Computed values

With r²SCAN, we obtain for Li2CdGeS4 (Pmn21) a bulk/shear modulus ratio of 2.35, a speed of longitudinal sound waves of 4.56 km s⁻¹, a shear wave velocity of 2.38 km s⁻¹, a mean sound speed of 2.66 km s⁻¹, a T_Debye of 286 K and a minimum lattice thermal conductivity κ_min of 0.67 W m-1 K-1.